Simulation summary

monoclinic silver(I,III) oxide, electrons as charge carriers by r2SCAN + SOC (remark: The undoped crystal's own electrons and holes change the coefficient by 10 μV/K or more up to 10¹⁹ per cm³ at 300 K, up to 10²⁰ at 600 K and up to 10²¹ at 900 K, and the second set's often at heavier doping and lower temperature too. Those values hang on the gap, and on giving electrons and holes the same relaxation time. r2SCAN usually makes a gap too narrow. HSE06 gives these bands a gap of 0.84 eV) => highest power factor over relaxation time (300 K) 23 ×10¹⁰ W/(m K² s), highest power factor over relaxation time (600 K) 52 ×10¹⁰ W/(m K² s), highest power factor over relaxation time (900 K) 68 ×10¹⁰ W/(m K² s)
rhombohedral CaZrO$_{3}$ (calcium zirconium oxide) (R3c) by r2SCAN0 => formation energy -3.63 eV per atom [experimental value: CaZrO3 (perovskite, Pnma): formation enthalpy -3.6625 eV/atom (298.15 K)]
cubic Pt$_{6}$Mg$_{2}$B (Fm$\bar{3}$m) by BEEF-vdW => density of states within about 0.2 eV of the Fermi level 0.597 states/eV per atom
CdHg2ZnS4 (I-42m), (100) surface, 14.3 Å film by r2SCAN => surface ionization energy 6.51 eV
hexagonal Au$_{2}$Ca$_{2}$AsP (P$\bar{6}$m2) by r2SCAN => mean Bader charge (Ca) 1.48 e, mean Bader charge (Au) -0.71 e, mean Bader charge (As) -0.71 e, mean Bader charge (P) -0.85 e
monoclinic YPb$_{2}$TlCl$_{8}$ (P2/m) by r2SCAN+rVV10 => formation energy -1.78 eV per atom
rhombohedral MoSrF$_{6}$ (R$\bar{3}$) by r2SCAN+U => magnetisation 0.17 T
cubic AgMg$_{2}$Nd (Fm$\bar{3}$m) by r2SCAN => plasma frequency 2.68 eV, rms Fermi velocity 4.01 ×10⁵ m/s, resistivity times mean free path 30.3 ×10⁻¹⁶ Ω m²